First-principles data

| Crystal | System | Theory | Metastable acceptor ionization energy (0/-1) [eV] | Metastable (0/-1) thermodynamic transition level below the conduction band edge [eV] | Metastable (-1/-2) thermodynamic transition level above the valence band edge [eV] | Metastable (-1/-2) thermodynamic transition level below the conduction band edge [eV] |
|---|---|---|---|---|---|---|
| aluminum nitride (AlN) | calcium replacing aluminum neighboring a hydrogen interstitial defect | DFT-HSE06 | 5.51 | 0.09 | 2.84 | 2.76 |